## palladium selenite (PdSeO3) in P21/m, N_O defect, 2e (0.29, 0.25, 0.94), μ_i from equilibrium with the host's decomposition phases
r2SCAN+rVV10 with HSE06 band edges results
energy of formation for net charge +1 with the electron chemical potential at the VBM: 2.58 eV
energy of formation for net charge 0 with the electron chemical potential at the VBM: 2.87 eV
energy of formation for net charge -1 with the electron chemical potential at the VBM: 4.34 eV

## cesium thiocyanate (CsSCN) in Pnma, H_i defect, in the growth limit that most favours this defect
r2SCAN+rVV10 with HSE06 band edges results
energy of formation for net charge +1 with the electron chemical potential at the VBM: -0.49 eV
energy of formation for net charge 0 with the electron chemical potential at the VBM: 2.20 eV
energy of formation for net charge -1 with the electron chemical potential at the VBM: 5.02 eV

## Sn(PF6)F in P1, V_F defect, 1a (0.54, 0.92, 0.87), allowed μ_i giving the lowest defect ΔH_f
r2SCAN+rVV10 with HSE06 band edges results
remark: further charges may be stable
energy of formation for net charge +1 with the electron chemical potential at the VBM: -2.38 eV
energy of formation for net charge 0 with the electron chemical potential at the VBM: 1.79 eV
energy of formation for net charge -1 with the electron chemical potential at the VBM: 5.72 eV

## tin(II) oxide carbodiimide (Sn2O(CN2)) in Pccn, Sb_Sn defect, at the chemical potentials of the host's decomposition phases
r2SCAN with HSE06 band edges results
remark: further charges may be stable
energy of formation for net charge -1 with the electron chemical potential at the VBM: 2.85 eV
energy of formation for net charge -2 with the electron chemical potential at the VBM: 4.32 eV
energy of formation for net charge -3 with the electron chemical potential at the VBM: 5.70 eV

## GeSi2As3 in C2/m, Te_As defect, Wyckoff position 4i (0.04, 0, 0.33), at the chemical potential limit that most favours the defect
r2SCAN+rVV10 with HSE06 band edges results
remark: further charges may be stable
energy of formation for net charge +1 with the electron chemical potential at the VBM: 0.01 eV
energy of formation for net charge -1 with the electron chemical potential at the VBM: 2.37 eV

## Ba2GeSb4S10 in P42/mbc, N on S's site, site 16i at 0.02 0.15 0.35, in the growth that favours it most
r2SCAN+rVV10 with HSE06 band edges results
remark: further charges may be stable
energy of formation for net charge +1 with the electron chemical potential at the VBM: 2.70 eV
energy of formation for net charge -1 with the electron chemical potential at the VBM: 3.41 eV

## wurtzite zinc(II) oxide in P63mc, V_O defect, in the growth limit that most favours this defect
r2SCAN with HSE06 band edges results
remark: further charges may be stable
energy of formation for net charge +2 with the electron chemical potential at the VBM: -2.23 eV
energy of formation for net charge +1 with the electron chemical potential at the VBM: -0.45 eV
energy of formation for net charge 0 with the electron chemical potential at the VBM: 0.77 eV

## C40 molybdenum disilicide, H_i defect, in the growth limit that most favours this defect
r2SCAN with HSE06 band edges results
energy of formation for net charge +1 with the electron chemical potential at the VBM: 2.30 eV
energy of formation for net charge 0 with the electron chemical potential at the VBM: 2.84 eV
energy of formation for net charge -1 with the electron chemical potential at the VBM: 4.01 eV

## AgInTeSe in Cc, Sn on In's site, in the growth that favours it most
r2SCAN+rVV10 with HSE06 band edges results
energy of formation for net charge +1 with the electron chemical potential at the VBM: -0.06 eV
energy of formation for net charge 0 with the electron chemical potential at the VBM: 0.85 eV
energy of formation for net charge -1 with the electron chemical potential at the VBM: 1.94 eV

## CuIn3P2Te2 in P-4m2, H_i defect, in the growth limit that most favours this defect
r2SCAN+rVV10 with HSE06 band edges results
energy of formation for net charge +1 with the electron chemical potential at the VBM: 1.31 eV
energy of formation for net charge -1 with the electron chemical potential at the VBM: 2.32 eV

## BaNdGaO4 in P212121, Nd on Ga's site, in the growth that favours it most
r2SCAN with HSE06 band edges results
energy of formation for net charge +2 with the electron chemical potential at the VBM: 0.55 eV
energy of formation for net charge +1 with the electron chemical potential at the VBM: 0.83 eV
energy of formation for net charge 0 with the electron chemical potential at the VBM: 1.75 eV
energy of formation for net charge -1 with the electron chemical potential at the VBM: 6.55 eV
energy of formation for net charge -2 with the electron chemical potential at the VBM: 10.56 eV

## Bi3(TeO6)(BO3) in P63, Pb_Bi defect, in the growth limit that most favours this defect
r2SCAN with HSE06 band edges results
remark: further charges may be stable
energy of formation for net charge -1 with the electron chemical potential at the VBM: 2.18 eV

## HfSnO4 in Cmmm, F_O defect, Wyck. 4h, x/a = 0.2, y/b = 0, z/c = 0.5, allowed chemical potentials that minimize the defect's E_f
r2SCAN with HSE06 band edges results
remark: further charges may be stable
energy of formation for net charge +1 with the electron chemical potential at the VBM: -2.57 eV
energy of formation for net charge -1 with the electron chemical potential at the VBM: 6.03 eV

## 1T-hafnium disulphide, Al_Hf defect, in the growth limit that most favours this defect
r2SCAN+rVV10 with HSE06 band edges results
remark: further charges may be stable
energy of formation for net charge +1 with the electron chemical potential at the VBM: 1.54 eV
energy of formation for net charge 0 with the electron chemical potential at the VBM: 1.54 eV
energy of formation for net charge -1 with the electron chemical potential at the VBM: 1.72 eV

## Ag2SnTeS2 in Imm2, V_Ag defect, in the growth limit that most favours this defect
r2SCAN+rVV10 with HSE06 band edges results
energy of formation for net charge 0 with the electron chemical potential at the VBM: 0.98 eV
energy of formation for net charge -1 with the electron chemical potential at the VBM: 1.01 eV

## CaGe(BO3)2 in R-3, La_Ca defect, in the growth limit that most favours this defect
r2SCAN with HSE06 band edges results
energy of formation for net charge +1 with the electron chemical potential at the VBM: -2.88 eV
energy of formation for net charge -1 with the electron chemical potential at the VBM: 7.59 eV

## Na2Mg2NiH6 in Pnma, V_Na defect, 4c site at fractional coordinates (0.33, 0.25, 0.56), chemical potentials from the compound's predicted decomposition products
r2SCAN with HSE06 band edges results
energy of formation for net charge 0 with the electron chemical potential at the VBM: 1.74 eV
energy of formation for net charge -1 with the electron chemical potential at the VBM: 1.83 eV

## Ge3SiO8 in P3221, Si_Ge defect, 6c site (0.23, 0.73, 0.01), most favorable growth conditions for this defect
r2SCAN with HSE06 band edges results
remark: Its formation energy is below zero at every Fermi level, so either the crystal takes up this defect in bulk, or a competing phase that would limit it isn't listed
energy of formation for net charge 0 with the electron chemical potential at the VBM: -0.27 eV

## Ba4Ga2O7 in P21/c, Mg on Ga's site, site 4e at 0.07 0.07 0.2, in the growth that favours it most
r2SCAN with HSE06 band edges results
energy of formation for net charge +1 with the electron chemical potential at the VBM: -0.34 eV
energy of formation for net charge 0 with the electron chemical potential at the VBM: 1.14 eV
energy of formation for net charge -1 with the electron chemical potential at the VBM: 2.36 eV

## TlLaGeSe4 in Pbca, N_Se defect, 8c site (0.09, 0.66, 0.7), most favorable growth conditions for this defect
r2SCAN+rVV10 with HSE06 band edges results
energy of formation for net charge +1 with the electron chemical potential at the VBM: 2.75 eV
energy of formation for net charge 0 with the electron chemical potential at the VBM: 2.90 eV
energy of formation for net charge -1 with the electron chemical potential at the VBM: 3.12 eV

## Sb8Se3S9 in P-1, Tb_Sb defect, Wyckoff position 2i (0.14, 0.82, 0.53), at the chemical potential limit that most favours the defect
r2SCAN+rVV10 with HSE06 band edges results
remark: further charges may be stable
energy of formation for net charge +2 with the electron chemical potential at the VBM: -0.31 eV
energy of formation for net charge 0 with the electron chemical potential at the VBM: 0.23 eV
energy of formation for net charge -2 with the electron chemical potential at the VBM: 2.75 eV

## monoclinic LaTaO4 in P21/c, N on O's site, site 4e at 0.33 0.67 0.95, in the growth that favours it most
r2SCAN with HSE06 band edges results
energy of formation for net charge +3 with the electron chemical potential at the VBM: -4.36 eV
energy of formation for net charge +2 with the electron chemical potential at the VBM: -2.31 eV
energy of formation for net charge 0 with the electron chemical potential at the VBM: 2.10 eV
energy of formation for net charge -1 with the electron chemical potential at the VBM: 3.94 eV

## Sm2Ti2O5S2 in I4/mmm, N_O defect, at (0, 0.5, 0.1), Wyckoff 8g, synthesis conditions most conducive to this defect
r2SCAN with HSE06 band edges results
energy of formation for net charge +1 with the electron chemical potential at the VBM: 2.96 eV
energy of formation for net charge 0 with the electron chemical potential at the VBM: 2.30 eV
energy of formation for net charge -1 with the electron chemical potential at the VBM: 2.30 eV

## InGaN2 in Pmc21, Si_Ga defect, at the chemical potentials of the host's decomposition phases
r2SCAN with HSE06 band edges results
remark: further charges may be stable
energy of formation for net charge +1 with the electron chemical potential at the VBM: -1.62 eV
energy of formation for net charge 0 with the electron chemical potential at the VBM: -0.04 eV